Calculated properties

1. rhombohedral In3Al2N2P3 [R3m]: r2SCAN energy of formation -0.37 eV per atom
2. monoclinic V3WSe8 [Cm]: r²SCAN+U+rVV10 and PBEsol+U elastic constant (C46) -8.1 GPa
3. C13H14O5 [P21]: HSE06 theoretical band gap 5.28 eV
4. CdI2-type TiTe2: PBEsol + spin-orbit coupling superconducting temperature at other mu star (0.10) 0.35 K, superconducting temperature at other mu star (0.16) 0.00 K